First-principles data

Within DFT-r2SCAN, La5Rh3 (space group P-1) is found to have an energy above hull of 0.0 meV/atom, a cohesive energy of 5.17 eV/atom, a states at Fermi level of 0.71 per eV per atom, an unenhanced Sommerfeld coefficient of 13.36 mJ/(mol K²) and a density of 7.28 g/cm³. Within DFT-r2SCAN, La2Ni4ZnGa3 (space group P-4m2) is found to have an energy above hull of 26 meV/atom, a cohesive energy of 4.15 eV/atom, a states at Fermi level of 0.73 per eV per atom, an unenhanced Sommerfeld coefficient of 17.3 mJ/(mol K²) and a density of 7.56 g/cm³. Sc6CP2Se3 (space group C2/m) was studied in DFT-r2SCAN, where its energy above hull equals 19 meV/atom, its cohesive energy equals 5.53 eV/atom, its states at Fermi level equals 0.36 per eV per atom, its unenhanced Sommerfeld coefficient equals 10.2 mJ/(mol K²) and its density equals 4.33 g/cm³. YSc2Fe9 (space group R-3m) was studied in DFT-r2SCAN, where its energy above hull equals 11 meV/atom, its cohesive energy equals 4.59 eV/atom, its states at Fermi level equals 0.61 per eV per atom, its unenhanced Sommerfeld coefficient equals 17.3 mJ/(mol K²) and its density equals 6.42 g/cm³.